DFT results

## MgZr₂Ga (P4/mmm, tetragonal)
DFT-r2SCAN results
theoretical E_g: 0.00 eV

## ZnFeP₂O₇ (P2₁/c, monoclinic)
r2SCAN+U results
electric field gradient V_zz at Zn: 7.31 ×10²¹ V/m²
EFG asymmetry (Zn): 0.07
absolute value of eQV_zz/h at the zinc nucleus: 21.6 MHz
highest-frequency Zn NQR line: 6.46 MHz
electric field gradient V_zz at Fe: 17.5 ×10²¹ V/m²
EFG asymmetry (Fe): 0.44

## HgCd₃In₈Se₁₆ (P-4, tetragonal)
r2SCAN+rVV10 results
theoretical E_g: 1.28 eV

## Ca₂MgNpN₄ (I4/mmm, tetragonal), absolute temperature 300 K
DFT-r2SCAN results
lattice contribution to the thermal conductivity: 9.8 W/mK
κ_L (isotopically pure): 9.9 W/mK
lattice thermal conductivity including grain-boundary scattering (100 nm grains): 5.5 W/mK
lattice thermal diffusivity: 4.1 mm²/s
volumetric heat capacity at constant volume: 2.42 MJ/(m³ K)
heat-capacity-weighted anharmonic linewidth (% of frequency): 3.5

## CaTiTeO₆ (P-31c, trigonal)
DFT-r2SCAN results
E_above_hull: 0.0 meV/atom
cohesive energy of the solid: 5.34 eV atom⁻¹
ρ_calc: 4.48 g cm⁻³
E_form (SOC): -2.436 eV atom⁻¹

## m-hafnium(IV) oxide, Mg-In pair (Mg_Hf–In_Hf)
PBE0 results
remark: the host may rearrange around In_Hf–Mg_Hf(+2); the host may rearrange around In_Hf–Mg_Hf(+1)
charge-state transition level (+/2+) referenced to the VBM: 0.65 eV

## YZn₃/diamond (001) contact
r2SCAN with HSE06 band edges results
remark: this method failed its lab check
barrier height Φ_Bn: 4.46 eV
barrier height Φ_Bp: 0.84 eV

## (3-2-12) Hf₆InN surface (R-3, rhombohedral), outermost layer Hf₆InN, subsurface Hf₆InN
DFT-r2SCAN results
specific surface energy: 1.79 J/m²

## monoclinic germanium monophosphide
r2SCAN+rVV10 results
germanium 4s occupation number per atom: 1.3
DOS-weighted average of E − E_VBM over occupied Ge 4s states: -9.85 eV
germanium 4p occupation number per atom: 2.5
phosphorus 3p occupation number per atom: 3.5
DOS-weighted average of E − E_VBM over occupied P 3p states: -3.73 eV

## Pd₇P₃ (R-3, rhombohedral)
DFT-r2SCAN results
partial DOS of Pd 4d states at E_F per eV and Pd atom: 0.25
partial DOS of P 3p states at E_F per eV and P atom: 0.40

## C₁₁H₉BrCl₂O₂ (P-1, triclinic)
r2SCAN+rVV10 results
valence-band separation E_v1 − E_v2: 0.01 eV

## La3NbSb5 (P63/mcm)
r2SCAN+rVV10 results
electronic density of states N(E_F) with SO coupling: 0.49 per eV per atom

## La₄NiSe₃ (P2/c, monoclinic)
r2SCAN+rVV10 results
electric field gradient V_zz at Ni: 11.3 ×10²¹ V/m²
EFG asymmetry (Ni): 0.01
absolute value of eQV_zz/h at the nickel nucleus: 44.1 MHz
highest-frequency Ni NQR line: 22.1 MHz

## Fe₄Ga₃Ge (P4/mmm, tetragonal)
DFT-HSE06 results
remark: doubtful: it relaxed to a cell whose proportions differ from the given one's by over 8%
theoretical E_g: 0.00 eV

## SrSnS₂F (P4/nmm, tetragonal)
DFT-r2SCAN results
B_0: 54 GPa

## SrNi₂O₄ (P2₁/m, monoclinic)
r2SCAN+U results
1D u_rms(Sr) at 0 K: 0.040 angstrom
1D u_rms(Ni) at 0 K: 0.035 angstrom
1D u_rms(O) at 0 K: 0.054 angstrom

## BaLaAuTeSe₂ (Cmcm, orthorhombic)
HSE06 + SOC results
undoped Seebeck coefficient α at 900 K (scattering rate ∝ DOS): 175 uV/K

## RbEr₂Cu₃S₅ (Cmcm, orthorhombic)
DFT-r2SCAN results
rms displacement u_rms of Cu along [100] at T = 298 K: 0.109 angstrom
RMS atomic displacement (Cu, b axis, 298 K): 0.122 angstrom
rms vibrational amplitude of copper in the c direction at 298 K: 0.177 angstrom
rms displacement u_rms of S along [100] at T = 298 K: 0.085 angstrom
RMS atomic displacement (S, b axis, 298 K): 0.087 angstrom
rms vibrational amplitude of sulfur in the c direction at 298 K: 0.089 angstrom

## Cs₄RhO₄ (I4/m, tetragonal)
r2SCAN+rVV10 results
m_e* (∥ ab): 14 m₀
m_e* along c: 14 m₀

## barium metatantalate (Pbam, orthorhombic)
DFT-r2SCAN results
static ε_r: 41.9
expt.: BaTa2O6 (phase not stated): static permittivity = 22 (film)

## (011) Mg₅In₆Sn surface (Immm, orthorhombic), outermost layer half a layer of Sn, subsurface In
DFT-r2SCAN results
mean in-plane tensile surface stress: 0.9 N/m

## Ag₂CdGeTeSe₃ (Cm, monoclinic), interstitial H atom (Hᵢ), at the allowed chemical potentials that minimize its formation energy
r2SCAN+rVV10 with HSE06 band edges results
ΔH_f (E_F = E_VBM + E_g/2): 1.30 eV

## W₃VS₅Se₃ (P3m1, trigonal)
r2SCAN+D3(BJ) results
lattice parameter a: 3.216 angstrom
length of lattice vector c: 25.16 angstrom

## HfZr₂PtTe₈ (P3m1, trigonal), neutral Te-site vacancy (V_Te) (site 3 of 8), 36-atom supercell
r2SCAN+D3(BJ) results
mean outward NN displacement Δr around the defect: 0.328 angstrom
largest host-atom relaxation distance: 0.357 angstrom